Simulation summary

DFT-r2SCAN predicts that Sr₂Pd₃Sb (#166) has a width of hyperbolic range of 0.00 eV and a mean interband ε2 from 800 to 2500 nm of 33.
r2SCAN+U gives NiAsO₂ (#166) a width of hyperbolic range of 0.02 eV and a mean interband ε2 from 800 to 2500 nm of 14.
DFT-r2SCAN predicts that Y₂Zn₃Ga (#25) has a width of hyperbolic range of 0.00 eV and a mean interband ε2 from 800 to 2500 nm of 22.
DFT-r2SCAN predicts that Ca₂Pt₄InAl₃ (#115) has a width of hyperbolic range of 0.00 eV and a mean interband ε2 from 800 to 2500 nm of 46.